DFT results

At the HSE06 level, Br₄PbTl₂ (No. 12) shows a cell volume per atom of 38.2 Å^3/atom.